Compound, Space group, Functional, Result
CuCr2S2Te2, Cm, PBEsol, unit cell volume 550.9 Å³; number of formula units Z 4; volume per atom 19.68 Å³
RbK3Mg2Ge2, Pm, r2SCAN, unit cell volume (8 atoms) 287.0 Å³
B12ClCs3H12, R-3m, r2SCAN, volume of the conventional unit cell (hexagonal axes) 1101 Å³; number of formula units Z 3
pyrite-type palladium diselenide, -, MACE-MPA-0 (machine-learned potential), unit cell volume 245.0 Å³; number of formula units Z 4